First-principles data

[r²SCAN+D3(BJ)] monoclinic F₆LiV (C2/m, #12) (remark: without LO-TO splitting): highest Γ-point phonon frequency = 692 cm⁻¹
[HSE] half-Heusler GeHfPt, +3.6% uniaxial deformation along [001] (remark: without LO-TO splitting): highest Γ-point phonon frequency = 188 cm⁻¹
[r²SCAN] SrHfWO6 (P-31c) (remark: without LO-TO splitting): highest Γ-point phonon frequency = 791 cm⁻¹
[GGA-PBEsol] orthorhombic Ir₂RhTa₃Zr₆ (Cmmm, #65), +0.75% isotropic strain within the (100) plane (remark: without LO-TO splitting): highest Γ-point phonon frequency = 213 cm⁻¹
[GGA-PBEsol] orthorhombic AsB₂In₂N₃ (Pmm2, #25) (remark: without LO-TO splitting): highest Γ-point phonon frequency = 886 cm⁻¹
[rev-vdW-DF2] In3AlAsP3 (Pmm2) (remark: without LO-TO splitting): highest Γ-point phonon frequency = 393 cm⁻¹
[r²SCAN] orthorhombic Cu₂GeS₂Te (Imm2, #44), -1% uniaxial deformation along [010] (remark: without LO-TO splitting): highest Γ-point phonon frequency = 375 cm⁻¹
[HSEsol] monoclinic Ca₂MoO₅ (C2, #5) (remark: without LO-TO splitting): highest Γ-point phonon frequency = 856 cm⁻¹